Simulation summary

Within r2SCAN meta-GGA, Al5Zr (Cmmm, #65) is found to have a hull distance of 87 meV atom⁻¹, a cohesive energy of 4.20 eV/atom, a DOS at the Fermi level of 0.55 per eV per atom, an unrenormalised electronic heat capacity coefficient of 7.74 mJ/(mol K²) and a density of 3.71 g/cm³. Within r2SCAN meta-GGA, Ir2PtRh (P4mm, #99) is found to have a hull distance of 16 meV atom⁻¹, a cohesive energy of 6.35 eV/atom, a DOS at the Fermi level of 0.98 per eV per atom, an unrenormalised electronic heat capacity coefficient of 9.28 mJ/(mol K²), a density of 19.73 g/cm³ and a SOC-corrected formation energy of -0.012 eV/atom. In2MgSc2 (P4/mbm, #127) was studied in r2SCAN meta-GGA, where its hull distance equals 67 meV atom⁻¹, its cohesive energy equals 3.30 eV/atom, its DOS at the Fermi level equals 0.65 per eV per atom, its unrenormalised electronic heat capacity coefficient equals 7.60 mJ/(mol K²) and its density equals 4.86 g/cm³. Within r2SCAN meta-GGA, MnPrSi2 (Cmcm, #63) is found to have a hull distance of 0.0 meV atom⁻¹, a DOS at the Fermi level of 0.32 per eV per atom, an unrenormalised electronic heat capacity coefficient of 2.96 mJ/(mol K²), a density of 5.54 g/cm³ and a μ_net without 4f moments of 0.00 μB per formula unit. Within r2SCAN+rVV10, AgCeI6 (P-1, #2) is found to have a hull distance of 79 meV atom⁻¹, a cohesive energy of 2.85 eV/atom, a DOS at the Fermi level of 0.24 per eV per atom, an unrenormalised electronic heat capacity coefficient of 4.56 mJ/(mol K²), a density of 5.18 g/cm³ and a SOC-corrected formation energy of -0.822 eV/atom. AgAlAu6Sr2 (C2/m, #12) was studied in r2SCAN meta-GGA, where its hull distance equals 80 meV atom⁻¹, its cohesive energy equals 3.58 eV/atom, its DOS at the Fermi level equals 0.32 per eV per atom, its unrenormalised electronic heat capacity coefficient equals 7.5 mJ/(mol K²), its density equals 10.49 g/cm³ and its SOC-corrected formation energy equals -0.523 eV/atom. Within r2SCAN meta-GGA, Pd8Sb2Ti (Immm, #71) is found to have a hull distance of 30 meV atom⁻¹, a cohesive energy of 4.37 eV/atom, a DOS at the Fermi level of 0.30 per eV per atom, an unrenormalised electronic heat capacity coefficient of 7.8 mJ/(mol K²), a density of 10.46 g/cm³ and a SOC-corrected formation energy of -0.489 eV/atom. Within r2SCAN meta-GGA, AuCa2Rh3Sn4 (P-4m2, #115) is found to have a hull distance of 90 meV atom⁻¹, a cohesive energy of 4.28 eV/atom, a DOS at the Fermi level of 0.58 per eV per atom, an unrenormalised electronic heat capacity coefficient of 13.6 mJ/(mol K²), a density of 8.00 g/cm³ and a SOC-corrected formation energy of -0.581 eV/atom. Mg4Al (Immm) was studied in r2SCAN meta-GGA, where its hull distance equals 35 meV atom⁻¹, its cohesive energy equals 2.06 eV/atom, its DOS at the Fermi level equals 0.37 per eV per atom, its unrenormalised electronic heat capacity coefficient equals 4.35 mJ/(mol K²) and its density equals 1.95 g/cm³. Within r2SCAN meta-GGA, HfNbTiZn (P4mm, #99) is found to have a hull distance of 61 meV atom⁻¹, a cohesive energy of 4.82 eV/atom, a DOS at the Fermi level of 0.97 per eV per atom, an unrenormalised electronic heat capacity coefficient of 9.12 mJ/(mol K²), a density of 8.95 g/cm³ and a SOC-corrected formation energy of -0.085 eV/atom. N5NbTi4 (C2/m, #12) was studied in r2SCAN meta-GGA, where its hull distance equals 42 meV atom⁻¹, its cohesive energy equals 6.69 eV/atom, its DOS at the Fermi level equals 0.41 per eV per atom, its unrenormalised electronic heat capacity coefficient equals 9.7 mJ/(mol K²) and its density equals 6.04 g/cm³. Mg5Au6Ge (Cmmm) was studied in r2SCAN meta-GGA, where its hull distance equals 58 meV atom⁻¹, its cohesive energy equals 3.22 eV/atom, its DOS at the Fermi level equals 0.29 per eV per atom, its unrenormalised electronic heat capacity coefficient equals 8.2 mJ/(mol K²), its density equals 10.85 g/cm³ and its SOC-corrected formation energy equals -0.473 eV/atom. HfTaAl4 (F-43m) was studied in r2SCAN meta-GGA, where its hull distance equals 58 meV atom⁻¹, its cohesive energy equals 5.16 eV/atom, its DOS at the Fermi level equals 0.35 per eV per atom, its unrenormalised electronic heat capacity coefficient equals 4.98 mJ/(mol K²), its density equals 7.94 g/cm³ and its SOC-corrected formation energy equals -0.375 eV/atom. Within r2SCAN meta-GGA, Al9DyNi3 (R32, #155) is found to have a hull distance of 0.0 meV atom⁻¹, a DOS at the Fermi level of 0.17 per eV per atom, an unrenormalised electronic heat capacity coefficient of 5.3 mJ/(mol K²) and a density of 4.68 g/cm³. IrNi2Ru (Cm, #8) was studied in r2SCAN meta-GGA, where its hull distance equals 73 meV atom⁻¹, its cohesive energy equals 5.64 eV/atom, its DOS at the Fermi level equals 0.95 per eV per atom, its unrenormalised electronic heat capacity coefficient equals 8.92 mJ/(mol K²), its density equals 13.92 g/cm³ and its SOC-corrected formation energy equals 0.039 eV/atom. La5YBi6 (C2/m) was studied in r2SCAN+rVV10, where its hull distance equals 8 meV atom⁻¹, its cohesive energy equals 4.67 eV/atom, its DOS at the Fermi level equals 0.09 per eV per atom, its unrenormalised electronic heat capacity coefficient equals 2.5 mJ/(mol K²), its density equals 7.94 g/cm³ and its SOC-corrected formation energy equals -1.260 eV/atom. GaO4Pt (I4_1md, #109) was studied in r2SCAN meta-GGA, where its hull distance equals 34 meV atom⁻¹, its cohesive energy equals 4.46 eV/atom, its DOS at the Fermi level equals 0.14 per eV per atom, its unrenormalised electronic heat capacity coefficient equals 2.04 mJ/(mol K²), its density equals 8.74 g/cm³ and its SOC-corrected formation energy equals -1.170 eV/atom. Within r2SCAN meta-GGA, Ta3V8Al (P3m1) is found to have a hull distance of 111 meV atom⁻¹, a cohesive energy of 5.47 eV/atom, a DOS at the Fermi level of 1.07 per eV per atom, an unrenormalised electronic heat capacity coefficient of 30.2 mJ/(mol K²), a density of 9.18 g/cm³ and a SOC-corrected formation energy of -0.074 eV/atom. Li2Np3PuS6 (C2/m, #12) was studied in r2SCAN meta-GGA, where its hull distance equals 34 meV atom⁻¹, its cohesive energy equals 5.06 eV/atom, its DOS at the Fermi level equals 0.27 per eV per atom, its unrenormalised electronic heat capacity coefficient equals 7.7 mJ/(mol K²), its density equals 7.24 g/cm³ and its SOC-corrected formation energy equals -1.894 eV/atom. LaIrAs (P63/mmc) was studied in r2SCAN meta-GGA, where its hull distance equals 92 meV atom⁻¹, its cohesive energy equals 5.77 eV/atom, its DOS at the Fermi level equals 0.98 per eV per atom, its unrenormalised electronic heat capacity coefficient equals 6.93 mJ/(mol K²), its density equals 10.12 g/cm³ and its SOC-corrected formation energy equals -1.121 eV/atom. Cu5In2Zn (P4/mmm, #123) was studied in r2SCAN meta-GGA, where its hull distance equals 79 meV atom⁻¹, its cohesive energy equals 3.21 eV/atom, its DOS at the Fermi level equals 0.22 per eV per atom, its unrenormalised electronic heat capacity coefficient equals 4.16 mJ/(mol K²) and its density equals 8.99 g/cm³. Within r2SCAN meta-GGA, MnRu2Ti3 (P4/mmm, #123) is found to have a hull distance of 2 meV atom⁻¹, a cohesive energy of 5.58 eV/atom, a DOS at the Fermi level of 0.31 per eV per atom, an unrenormalised electronic heat capacity coefficient of 4.44 mJ/(mol K²) and a density of 7.70 g/cm³. Within r2SCAN meta-GGA, Ge2Ir2Sr (I4/mmm, #139) is found to have a hull distance of 0.0 meV atom⁻¹, a cohesive energy of 5.48 eV/atom, a DOS at the Fermi level of 0.23 per eV per atom, an unrenormalised electronic heat capacity coefficient of 2.75 mJ/(mol K²), a density of 10.77 g/cm³ and a SOC-corrected formation energy of -0.700 eV/atom. Within r2SCAN meta-GGA, SrMn2Ge2 (I4/mmm) is found to have a hull distance of 0.0 meV atom⁻¹, a cohesive energy of 3.72 eV/atom, a DOS at the Fermi level of 0.18 per eV per atom, an unrenormalised electronic heat capacity coefficient of 2.15 mJ/(mol K²) and a density of 5.62 g/cm³. Au6Zn (P4/mmm, #123) was studied in r2SCAN meta-GGA, where its hull distance equals 70 meV atom⁻¹, its cohesive energy equals 3.16 eV/atom, its DOS at the Fermi level equals 0.25 per eV per atom, its unrenormalised electronic heat capacity coefficient equals 4.20 mJ/(mol K²), its density equals 16.1 g/cm³ and its SOC-corrected formation energy equals -0.020 eV/atom. Within r2SCAN meta-GGA, Hf3Ti2Pt3 (P63/mcm) is found to have a hull distance of 0.0 meV atom⁻¹, a cohesive energy of 6.68 eV/atom, a DOS at the Fermi level of 0.66 per eV per atom, an unrenormalised electronic heat capacity coefficient of 12.40 mJ/(mol K²), a density of 14.04 g/cm³ and a SOC-corrected formation energy of -1.008 eV/atom. Within r2SCAN+rVV10, Ho2In3ScTe6 (C2/m, #12) (remark: 4f levels left out) is found to have a hull distance of 25 meV atom⁻¹, a DOS at the Fermi level of 0.05 per eV per atom, an unrenormalised electronic heat capacity coefficient of 1.4 mJ/(mol K²), a density of 6.43 g/cm³ and a SOC-corrected formation energy of -1.063 eV/atom. Within r2SCAN meta-GGA, S2ZnZr6 (Pnnm, #58) is found to have a hull distance of 0.0 meV atom⁻¹, a cohesive energy of 5.54 eV/atom, a DOS at the Fermi level of 0.69 per eV per atom, an unrenormalised electronic heat capacity coefficient of 14.67 mJ/(mol K²) and a density of 6.41 g/cm³. Within r2SCAN meta-GGA, CoSc4Zr (C2/m, #12) is found to have a hull distance of 57 meV atom⁻¹, a cohesive energy of 4.48 eV/atom, a DOS at the Fermi level of 0.88 per eV per atom, an unrenormalised electronic heat capacity coefficient of 12.48 mJ/(mol K²) and a density of 4.26 g/cm³. Within r2SCAN meta-GGA, Co2GaSc3 (P4/mmm, #123) is found to have a hull distance of 0.0 meV atom⁻¹, a cohesive energy of 4.52 eV/atom, a DOS at the Fermi level of 0.35 per eV per atom, an unrenormalised electronic heat capacity coefficient of 4.92 mJ/(mol K²) and a density of 5.35 g/cm³. NbS2Se4V2 (P3m1, #156) was studied in r2SCAN+rVV10, where its hull distance equals 49 meV atom⁻¹, its cohesive energy equals 4.70 eV/atom, its DOS at the Fermi level equals 0.24 per eV per atom, its unrenormalised electronic heat capacity coefficient equals 5.04 mJ/(mol K²) and its density equals 5.08 g/cm³. Ca12MgAg5 (Immm) was studied in r2SCAN meta-GGA, where its hull distance equals 19 meV atom⁻¹, its cohesive energy equals 2.47 eV/atom, its DOS at the Fermi level equals 0.84 per eV per atom, its unrenormalised electronic heat capacity coefficient equals 35.5 mJ/(mol K²) and its density equals 3.00 g/cm³.